Simulation summary

Task: estimate the WC result for MgZnTe2 (P3m1, #156).
Answer: unit-cell volume 122.4 Å³ and number of formula units Z 1

Task: estimate the r²SCAN result for PbHgZn2Se4 (P3m1, #156).
Answer: unit-cell volume (Z = 1) 223.5 Å³

Task: estimate the SCAN result for zinc-blende GaP (F-43m).
Answer: volume of the unit cell (8 atoms) 164.1 Å³ and volume per atom 20.51 Å³

Task: estimate the PET-MAD-S 1.6 (machine-learned potential) result for CaSbBr (Fdd2, #43).
Answer: unit cell volume (Z = 8) 760.1 Å³

Task: estimate the r²SCAN result for Mg2Y3 (P4/mmm, #123).
Answer: conventional cell volume 289.9 Å³ and number of formula units Z 2

Task: estimate the r²SCAN result for CoAuO2 (P63/mmc, #194).
Answer: volume of the conventional unit cell (Z = 2) 87.60 Å³

Q: What does LDA give for C6H6F8O6 (C2/c, #15)?
A: The unit-cell volume (Z = 4) is 983.5 Å³.

Task: estimate the r²SCAN result for NbCo2Ni (R-3m, #166) (remark: doubtful).
Answer: unit cell volume (hexagonal axes, 36 atoms) 427.8 Å³

Task: estimate the r²SCAN result for Hf4ZrTi3 (Pmm2, #25).
Answer: volume of the conventional unit cell 164.6 Å³ and number of formula units Z 1

Q: What does r²SCAN give for Zr4C3N (Pm-3m, #221)?
A: The cell volume (Z = 1) is 102.6 Å³.

Q: What does PBE give for FePt (Pm-3m, #221) (remark: not the ground state)?
A: The conventional cell volume is 28.53 Å³ and the number of formula units Z is 1.

Q: What does r²SCAN+rVV10 give for KLiO (P4/nmm, #129)?
A: The cell volume V (Z = 2) is 76.02 Å³ and the volume per atom is 12.67 Å³.